{"formula": "AgAu2PS4", "sg": "I-42m, no. 121", "xc": "rMGGAC", "computed electronic band gap [eV]": 1.07}
{"formula": "CrPt2Cu", "sg": "Pmmm, no. 47", "xc": "r²SCAN", "computed electronic band gap [eV]": 0.00}
{"formula": "Sr2MgBiP", "sg": "Cmc21, no. 36", "xc": "HSE06", "computed electronic band gap [eV]": 0.99}
{"formula": "rhenium(III) iodide (ReI3)", "sg": "P21/m, no. 11", "xc": "r2SCAN+rVV10", "computed electronic band gap [eV]": 0.95}
{"formula": "K2BaNpTe4", "sg": "P2/m, no. 10", "xc": "HSE06", "computed electronic band gap [eV]": 1.01}
{"formula": "sodium niobium oxide (NaNbO3)", "sg": "Pmn21, no. 31", "xc": "r²SCAN", "computed electronic band gap [eV]": 2.83, "expt.": "NaNbO3 (Pbcm): band gap = 3.48 eV"}
{"formula": "Cs3K3CdCl8", "sg": "R-3m, no. 166", "xc": "HSE06", "computed electronic band gap [eV]": 5.37}
{"formula": "FeIn3", "sg": "P42/mnm, no. 136", "xc": "HSE06", "computed electronic band gap [eV]": 0.00}